DFT results

With DFT-r2SCAN, we obtain for AuGaSe$_2$ (#84) an entropy at 298.15 K of 167.80 J/(mol K).